Simulation summary

At the r²SCAN level, Np2O4F [R-3m, #166] shows an absolute value of the spin moment μ_S at the Np site (SOC included) of 2.15 μB and a net spin moment with SOC of 4.74 μB per formula unit. According to HSE06, Cu3Fe4AmO12 [Im-3, #204] has a calculated smallest direct gap of 1.21 eV. According to r²SCAN, BaYAuSi3 [Fmmm, #69] has a ⟨ε_2^inter⟩ (800–2500 nm) of 16. According to r²SCAN, V2WRu9 [R3m, #160] has a shear modulus G of 139 GPa, a Young's modulus E of 361 GPa, a Poisson's ratio σ of 0.30, a mass density of 12.1 g/cm^3, an incompressibility K of 302 GPa and an elastic anisotropy (universal index) of 0.13. According to r²SCAN, Ba2Rh4Ge5 [Cmcm, #63] has a Ba 5p PDOS per atom integrated over occupied states of 6.0, a mean energy of the filled barium 5p states measured from the Fermi level of -13.65 eV, a Rh 4d PDOS per atom integrated over occupied states of 8.4, a mean energy of the filled rhodium 4d states measured from the Fermi level of -2.99 eV, a Ge 4s PDOS per atom integrated over occupied states of 1.5 and a mean energy of the filled germanium 4s states measured from the Fermi level of -8.85 eV. At the r²SCAN level, neptunium monocarbide (NpC) [R-3m, #166] shows an average Bader volume per Np atom of 18.1 Å^3 and an average Bader volume per C atom of 14.0 Å^3. At the GGA-PBEsol level, CsHSe3 [P21, #4] shows a V/N of 30 Å³/atom. At the GGA-PBEsol level, Ga3AlN2Sb2 [R3m, #160] shows a density of states within about 0.2 eV of the Fermi energy of 0.390 states/eV per atom, a Hill-averaged shear modulus G_H of 11.82 GPa, a Hill Young's modulus E_H of 33.20 GPa, a c11 of 64.71 GPa, a c12 of 38.08 GPa and a c13 of 65.13 GPa.